First-principles data

According to PBE, columbite Nb2CoO6 has a spin moment at the Co site of 2.45 μB. According to optB86b-vdW, GaFeCo2 [Fm-3m, No. 225] has a spin moment at the Co site of 1.21 μB and a spin moment at the Fe site of 2.76 μB. According to r2SCANh, Co2Si [Pnma, No. 62] has a spin moment at the Co site of 1.47 μB. At the BLYP level, cattierite (CoS2) shows a spin moment at the Co site of 0.95 μB. Experiment gives it an ordered moment of 0.882 μB (pyrite type, single crystal, for Co, 20 K, unpolarised neutron diffraction).